Simulation summary

Calculations on ordered Ba$_{0.5}$Sr$_{0.5}$O (space group R$\bar{3}$m) with r2SCAN yield an electron Fröhlich coupling constant of 2.79, a polaron binding energy for electrons of 154 meV, a polaron effective mass m*$_{p}$ (electron) of 0.99 m_e, a valence-band Fröhlich constant of 5.21, a binding energy of the hole polaron of 299 meV and an average LO phonon energy of 53 meV.
Calculations on Ca$_{2}$IrZn (space group Amm2) with r2SCAN yield an elastic tensor component C$_{11}$ of 90.7 GPa, an elastic tensor component C$_{12}$ of 28.2 GPa, an elastic tensor component C$_{13}$ of 40.9 GPa, an elastic tensor component C$_{22}$ of 74.7 GPa, an elastic tensor component C$_{23}$ of 34.3 GPa and an elastic tensor component C$_{33}$ of 84.5 GPa.
With r2SCAN with HSE06 band edges, we obtain for S on the O site in polar orthorhombic ZrO$_{2}$ (at (0.13, 0.43, 0.36) on Wyckoff site 4a, growth optimized to form this defect) an E$_{form}$ at the VBM (q = -3) of 17.84 eV and an E$_{form}$ at the VBM (q = -4) of 23.93 eV.
With r2SCAN, we obtain for Re$_{3}$N (space group P$\bar{6}$m2) an electron-phonon coupling parameter λ$_{ep}$ of 0.49, a percentage of the electron-phonon coupling constant λ from the three lowest branches of 35 %, a T$_{c}$ of 1.7 K, an anisotropic T$_{c}$ of 1.9 K, a McMillan superconducting critical temperature of 1.9 K and a superconducting transition temperature from the Allen–Dynes formula of 2.0 K.